Compound	Symmetry	Method	Result
Sc2TiAlO6	Fm-3m	SevenNet-0 (machine-learned potential)	cell volume V 421.2 Å³; number of formula units Z 4
Fe$_2$Ni	Fm$\bar{3}$m	GGA-PBEsol	unit cell volume (Z = 4) 157.0 Å³
CrOCl (chromium(III) oxychloride)	Pmmn	r2SCAN+U+rVV10	unit cell volume (Z = 2) 94.86 Å³
Tl$_2$YPuS$_4$	P2/m	r2SCAN+rVV10	unit-cell volume (8 atoms) 210.8 Å³; volume per atom 26.35 Å³
Ca3RhCu	Pmmn	r²SCAN	unit cell volume (10 atoms) 253.7 Å³
AgHg$_2$GaS$_4$	I$\bar{4}$2m	PET-OMat-S (machine-learned potential)	unit cell volume 391.8 Å³; number of formula units Z 2; volume per atom 24.49 Å³
Cu$_2$MnSnTe$_2$S$_2$	C2	r²SCAN	cell volume V 391.8 Å³; number of atoms in the cell 16
HfGeTi$_2$O$_8$	I$\bar{4}$m2	SevenNet-l3i5 (machine-learned potential)	unit cell volume (Z = 2) 283.2 Å³; volume per atom 11.80 Å³
B1 lead selenide	-	PET-OMAD-S (machine-learned potential)	cell volume 227.5 Å³; number of atoms in the cell 8
SrTaTe3	P63/mmc	GGA-PBE	volume of the unit cell 320.8 Å³; number of atoms in the cell 10; volume per atom 32.08 Å³
ordered W$_{0.8}$Mo$_{0.2}$N	P$\bar{6}$m2	PET-OMat-S (machine-learned potential)	cell volume V (10 atoms) 103.3 Å³; volume per atom 10.33 Å³
Na$_2$LiWO$_3$F$_3$	R3	LDA	cell volume V (hexagonal axes) 353.2 Å³; number of atoms in the cell 30
Sc$_2$TaNbO$_8$	Cm	LDA	volume of the conventional unit cell 294.2 Å³; number of formula units Z 2
GaAl$_2$N$_2$As	P3m1	PET-OMAD-S (machine-learned potential)	cell volume V (Z = 2) 166.4 Å³; volume per atom 13.87 Å³
Ca$_4$ScAg$_5$	P4/mmm	r²SCAN	volume of the unit cell (10 atoms) 238.8 Å³
NbW$_2$Pd$_3$	P4/mmm	r²SCAN	unit cell volume (Z = 1) 92.43 Å³; volume per atom 15.41 Å³